DFT results

Calculations on monoclinic CeO₆RhSr₂ (space group P2₁/c) with r2SCAN yield a nearest neighbours (Rh–O) of 1.97 Å, a nearest neighbours (Ce–O) of 2.19 Å and a nearest neighbours (Sr–O) of 2.56 Å.
Calculations on orthorhombic Ag₂CdS₂Se₂Si (space group Fmm2) (at 300 kelvin) with r2SCAN yield a lattice thermal conductivity of 0.58 W/(m K), an isotopically pure lattice thermal conductivity of 0.58 W/(m K), a lattice thermal conductivity in 100 nm grains of 0.48 W/(m K), a lattice thermal diffusivity of 0.36 mm²/s, an isochoric heat capacity of 1.59 MJ/(m³ K) and a heat capacity weighted anharmonic linewidth percent of frequency of 6.4.
Calculations on Ti2Rh3Ge (space group Cmmm) with r2SCAN yield a wavelength (dip in reflectance) of 670 nm and a reflectance (dip in reflectance) of 50 %.
Calculations on UPdAl (space group P-62m) with SevenNet-0 (machine-learned potential) yield a formation energy of -0.41 eV/atom.
With r2SCAN, we obtain for tetragonal AlIn₃Rh₄ (space group P4/mmm) a bulk modulus of 181 GPa.
Calculations on post-perovskite sodium trifluorozincate (space group Cmcm) with r2SCAN yield a mean Bader charge (Na) of 0.91 e, a mean Bader charge (Zn) of 1.50 e and a mean Bader charge (F) of -0.80 e.
With HSE06, we obtain for orthorhombic CuNbP₂ (space group Pnma) a calculated band gap of 0.00 eV.
With r2SCAN, we obtain for orthorhombic AsMg₂Pd₈ (space group Immm) a field gradient Vzz (Mg) of -0.38 ×10²¹ V/m², a field gradient's asymmetry (Mg) of 0.27, a quadrupole coupling size (Mg) of 1.83 MHz, a highest NQR line (Mg) of 0.542 MHz, a field gradient Vzz (As) of 10.9 ×10²¹ V/m² and a field gradient's asymmetry (As) of 0.53.
Calculations on rhombohedral I₆Li₂ScTl (space group R3) with r2SCAN+rVV10 yield a mean Bader basin volume (Li) of 4.3 Å³, a mean Bader basin volume (Tl) of 32.0 Å³, a mean Bader basin volume (Sc) of 11.6 Å³ and a mean Bader basin volume (I) of 49.4 Å³.
With r2SCAN, we obtain for cubic AuNi₄Ta (space group F4̄3m) a plasma frequency of 2.86 eV, a rms Fermi velocity of 2.46 ×10⁵ m/s and a resistivity times mean free path of 15.9 ×10⁻¹⁶ Ω m².
Calculations on orthorhombic Li₂O₆SnTe (space group Pnn2) (at 300 kelvin) with r2SCAN yield a median free path (heat carriers) of 24 nm, a median speed (heat carriers) of 3.1 km/s and a median lifetime (heat carriers) of 6.2 ps.
With Stillinger-Weber (force field), we obtain for Cd8S6SeTe (space group R3m) (-1% uniaxial strain along [0001]) a lowest optical phonon at the zone centre (negative if imaginary) of 29.53 cm⁻¹.